Simulation summary

At the r2SCAN+rVV10 shifted to the HSE06 gap level, V$_2$O$_5$ (P2$_1$/c, no. 14) shows a n$_∞$ of 2.13, a clamped-ion dielectric permittivity ε(∞) of 4.52, a real refractive index (589 nm) of 2.22, a Δn (long-wavelength limit) of 0.163, a birefringence Δn at 589 nm of 0.163 and an Abbe no. of 16. In experiments on V2O5 (Pmmn), the refractive index is 2.42 and the electronic permittivity is 4. At the hybrid DFT (HSE06) level, O on N's site next to interstitial H in wurtzite GaN (P63mc) shows a total magnetic moment in charge state +2 of 0 Bohr magnetons and a total magnetic moment in charge state 0 of 0 Bohr magnetons. At the r2SCAN+rVV10 level, the (0001) surface of CaMg2Sb2 (P-3m1) (ending in Mg over Sb, from the bulk band edges) shows a surface EA of 2.66 eV. At the DFT (r2SCAN) level, Sc$_4$BiAsTe$_2$ (P2/m, no. 10) shows a Fermi-level DOS projected onto Te 5p orbitals (per eV per Te atom) of 0.077. At the r2SCAN with HSE06 band edges level, interstitial Ga in monoclinic Ga2S3 (Cc) (remark: further charges may be stable) shows a charge-state transition level (+3/+1) referenced to the VBM of 1.39 eV, a charge-state transition level (+3/+1) under the CBM of 1.55 eV, a charge-state transition level (+1/0) referenced to the VBM of 2.25 eV, a charge-state transition level (+1/0) under the CBM of 0.70 eV, a charge-state transition level (0/-1) referenced to the VBM of 2.37 eV and a charge-state transition level (0/-1) under the CBM of 0.58 eV. According to DFT (r2SCAN), Mg$_8$Ag$_2$Al (Imm2, no. 44) has a ⟨q$_{Bader}$⟩(Mg) of 1.35 e, a ⟨q$_{Bader}$⟩(Ag) of -3.64 e and a ⟨q$_{Bader}$⟩(Al) of -3.51 e. According to r2SCAN+U+rVV10, CsMnSeBr$_6$ (P1, no. 1) has a m$_e$* (DOS) of 2.7 m₀, a CB effective density of states at 300 K of 1.1e+20 cm⁻³, an energy separation to the next conduction band of the same spin of 1.51 eV, an effective mass (holes) of 3.5 m₀, a hole density-of-states effective mass of 4.7 m₀ and an effective density of states in the valence band at 300 K of 2.6e+20 cm⁻³. At the DFT (r2SCAN) level, CaMn$_4$Ga$_8$ (I4/mmm, no. 139) shows a maximum spin moment within an atomic sphere of 3.34 Bohr magnetons and an energy of the lowest competing magnetic order relative to the lowest altermagnetic order of -31 meV per magnetic atom. According to DFT-PBEsol, Sn$_3$GeSi (R3m, no. 160) has a lowest ω$_{opt}$(Γ) (< 0 if imaginary) of 28.55 cm-1. At the DFT (r2SCAN) level, W$_2$MnB$_2$ (Immm, no. 71) shows a V$_{zz}$ at the W nucleus of -1.84 ×10²¹ V/m², an electric field gradient asymmetry η at the tungsten nucleus of 0.46, a V$_{zz}$ at the Mn nucleus of -1.54 ×10²¹ V/m², an electric field gradient asymmetry η at the manganese nucleus of 0.94, an absolute value of the nuclear quadrupole coupling constant of manganese of 12.3 MHz and a maximum manganese nuclear quadrupole resonance (NQR) frequency of 3.29 MHz. At the r2SCAN with HSE06 band edges level, a Ba dopant on a Rb site in RbGaCr$_2$O$_8$ (C2/m, no. 12) (in equilibrium with the phases into which the crystal would decompose) (remark: further charges may be stable) shows a defect formation enthalpy with the Fermi energy at midgap of 0.27 eV. According to r2SCAN+rVV10, La$_2$MgRu (Cmcm, no. 63) has a La 5d PDOS per atom integrated over occupied states of 2.3, a DOS-weighted average of E − E$_F$ over occupied La 5d states of -1.67 eV, a La 4f PDOS per atom integrated over occupied states of 0.2, a DOS-weighted average of E − E$_F$ over occupied La 4f states of -1.55 eV, a Ru 4d PDOS per atom integrated over occupied states of 7.5 and a DOS-weighted average of E − E$_F$ over occupied Ru 4d states of -1.88 eV. At the hybrid DFT (HSE06) level, ScPdIn$_5$ (P4/mmm, no. 123) shows an average volume per atom of 22.4 Å^3/atom. According to DFT (r2SCAN), K2Ag2ThS4 (C2/m) (-1.6% uniaxial strain along [100]) (remark: without LO-TO splitting) has an ω$_{max}$(Γ) of 286 cm-1. At the r2SCAN+rVV10 level, La$_4$AsSe$_3$ (I4/mmm, no. 139) shows a Fermi-level DOS projected onto La 5d orbitals (per eV per La atom) of 0.72, a Fermi-level DOS projected onto La 4f orbitals (per eV per La atom) of 0.17, a Fermi-level DOS projected onto As 4s orbitals (per eV per As atom) of 0.003, a Fermi-level DOS projected onto As 4p orbitals (per eV per As atom) of 0.099 and a Fermi-level DOS projected onto Se 4p orbitals (per eV per Se atom) of 0.057. At the r2SCAN+rVV10 level, SeF (P1, no. 1) shows a m$_e$* (DOS) of 2.3 m₀, a CB effective density of states at 300 K of 8.9e+19 cm⁻³, an E$_{CB2}$ − E$_{CB1}$ of 0.34 eV, an effective mass (holes) of 1.7 m₀, a hole density-of-states effective mass of 3.6 m₀ and an effective density of states in the valence band at 300 K of 1.7e+20 cm⁻³.